Computed values

r²SCAN predicts that ZnMg$_{2}$As$_{2}$ in P3m1, trigonal (temperature: 900, carriers: electrons, doping: 19) has a μ$_{e}$ (AMSET, 900 K, second-best axis) of 40 cm²/Vs, a POP share of the total electron scattering rate at 900 K (pure crystal) of 91 %, a 1/τ$_{POP}$ (electrons, pure crystal, 900 K) of 157.8 per ps, a μ$_{n}$ from AMSET at 900 K and 10¹⁹ electrons/cm³ of 36 cm²/Vs, an AMSET n-type conductivity at 900 K for n = 10¹⁹ cm⁻³ of 58 S/cm and a maximum n-type power factor along the best axis at 900 K (AMSET) of 38.3 μW/(cm K²).
MGGAC gives RbCsTeSe in P3m1, trigonal an effective mass of electrons of 0.38 m₀.
r2SCAN with HSE06 band edges gives Mg$_{\mathrm{Y}}$ in ScY$_{3}$O$_{6}$ in R$\bar{3}$, rhombohedral (remark: further charges may be stable) a zero-phonon line energy E$_{ZPL}$ for capture of an electron by the defect with charge 0 of 4.95 eV, an E$_{rel}$ (e⁻ capture at q = 0) of 1.10 eV, a mean phonon energy E$_{ph}$ for capture of an electron by the 0 charge state of 52 meV, a lower-bound Huang-Rhys factor for capture of an electron by the defect with charge 0 of 20.9, a classical barrier for nonradiative electron capture in the 0 charge state of 3.39 eV and an emission maximum assuming radiative electron capture by a center of charge 0 of 3.86 eV.
r2SCAN+rVV10 with HSE06 band edges predicts that Va$_{\mathrm{Cs}}$ in Nb$_{4}$CsBr$_{11}$ in Pmma, orthorhombic (growth conditions most conducive to defect formation) (remark: further charges may be stable) has an energy of defect formation with the Fermi level at the gap centre of 0.62 eV.